Simulation summary

r2SCAN+rVV10 gives ordered SrPdSb0.75As0.25 in Imm2 an energy of mixing from SrPdSb and SrPdAs in the P63/mmc structure of 8.465 meV/atom.